First-principles data

Task: estimate the r2SCAN result for the (311) facet of cubic HgGa2O4 (Fd-3m, no. 227) (remark: may be polar).
Answer: γ_surf 1.1 J/m2